DFT results

r²SCAN gives In3Ga3Bi (space group R-3, no. 148) an atomic volume of 24 Å³ per atom.
r²SCAN gives TiRh2 (space group Cmmm, no. 65) a Vzz(Ti) of 0.74 ×10²¹ V/m², a Ti quadrupolar asymmetry parameter ηQ of 0.14, a Ti quadrupolar coupling magnitude of 4.42 MHz and a highest pure quadrupole resonance frequency of titanium of 0.946 MHz.